Computed values

Formula; Space group; Theory; Remark; Result
V2PdZn; P4/mmm; DFT-PBEsol; -; unit cell volume (Z = 1) 53.24 Å³
ZrSnSi2O8; Pm; DFT-r2SCAN; -; volume of the unit cell (12 atoms) 121.0 Å³
MoAl3; I4/mmm; SevenNet-l3i5 (machine-learned potential); -; "cell volume 121.9 Å³; number of formula units Z 2"
Mo2Ni3P; P4332; DFT-r2SCAN; -; unit-cell volume (24 atoms) 283.2 Å³
CdZnS2; P3m1; DFT-PBEsol; -; "unit cell volume 87.70 Å³; number of atoms in the cell 4"
FeCoNi2; Cmmm; EAM (force field); -; volume of the conventional unit cell (Z = 2) 88.78 Å³
CdZnO2; P3m1; MACE-MPA-0 (machine-learned potential); -; "cell volume V 175.2 Å³; number of formula units Z 3"
cadmium gallate; P-42m; PET-OMAD-S (machine-learned potential); -; "cell volume 98.47 Å³; number of formula units Z 1"
KSmO2; R-3m; DFT-PBEsol; -; "volume of the unit cell (hexagonal axes) 198.8 Å³; number of atoms in the cell 12"
CsAgCrO5; P21/m; r2SCAN+U; -; "cell volume 295.5 Å³; number of atoms in the cell 16"
tetragonal Heusler MnRh2Sb; -; DFT-PBEsol; -; "volume of the conventional unit cell 118.9 Å³; number of formula units Z 2; volume per atom 14.86 Å³"
Mo2CoNiSi2; R-3m; MACE-MPA-0 (machine-learned potential); doubtful: it relaxed to a cell whose proportions differ from the given one's by over 8%; "conventional cell volume (hexagonal axes, Z = 3) 257.6 Å³; volume per atom 14.31 Å³"
InGaSc2N4; R3m; DFT-PBEsol; -; "volume of the unit cell (hexagonal axes) 331.0 Å³; number of formula units Z 3"
Ni2AuZn; I4/mmm; PET-OMat-S (machine-learned potential); -; "cell volume (8 atoms) 105.9 Å³; volume per atom 13.24 Å³"
Sc2InAlN4; Cmmm; DFT-r2SCAN; -; "cell volume V 176.0 Å³; number of atoms in the cell 16"
hafnium orthosilicate; C2; PBE+U; -; "volume of the unit cell (24 atoms) 530.4 Å³; volume per atom 22.10 Å³"
Y2Co2Al; C2/c; DFT-r2SCAN; -; unit cell volume (Z = 4) 375.6 Å³
trirutile manganese antimonate; -; DFT-r2SCAN; -; "unit cell volume 210.4 Å³; number of atoms in the cell 18"
Y4Al4Ge3Si; Amm2; PET-MAD-S 1.6 (machine-learned potential); -; volume of the conventional unit cell (24 atoms) 483.3 Å³
CuIn3N2S2; P-4m2; DFT-r2SCAN; -; "unit cell volume 145.6 Å³; number of formula units Z 1"
C10H12Br4N2Pb; C2/m; r2SCAN+rVV10; -; volume of the unit cell (Z = 4) 1522 Å³
LiHo4Ge4; Pnma; DFT-r2SCAN; -; unit-cell volume (36 atoms) 791.6 Å³
Ca2Y2O5; Pnma; DFT-r2SCAN; -; volume of the conventional unit cell (36 atoms) 508.7 Å³
BiSb3SSe5; Cm; PBE+D3(BJ); -; "unit cell volume (20 atoms) 526.1 Å³; volume per atom 26.30 Å³"